{"formula": "AlZnAsO", "sg": "Pca2₁, #29", "xc": "SevenNet-l3i5 (machine-learned potential)", "volume of the conventional unit cell (Z = 4) [Å³]": 273.2}
{"formula": "CuZr₄C₂N", "sg": "R3̄m, #166", "xc": "DFT (r2SCAN)", "unit cell volume (hexagonal axes) [Å³]": 340.6, "number of atoms in the cell": 24}
{"formula": "MgHf3N4", "sg": "Pm-3m", "xc": "rSCAN", "cell volume (8 atoms) [Å³]": 89.16}
{"formula": "MnPdCoFe₃", "sg": "P3m1, #156", "xc": "DFT (r2SCAN)", "cell volume V (Z = 1) [Å³]": 76.58}
{"formula": "Co₃Ir₂Ru", "sg": "P3m1, #156", "xc": "MACE-MPA-0 (machine-learned potential)", "conventional cell volume [Å³]": 77.46, "number of formula units Z": 1}
{"formula": "CuK₂Sb", "sg": "Cmcm, #63", "xc": "DFT (r2SCAN)", "unit cell volume [Å³]": 519.9, "number of formula units Z": 4}
{"formula": "TlCdPtSr₅", "sg": "Ima2, #46", "xc": "DFT (r2SCAN)", "unit cell volume [Å³]": 1143, "number of atoms in the cell": 32}
{"formula": "Cd₅Pt", "sg": "P6̄m2, #187", "xc": "DFT (LDA)", "volume of the conventional unit cell (Z = 1) [Å³]": 108.5, "volume per atom [Å³]": 18.08}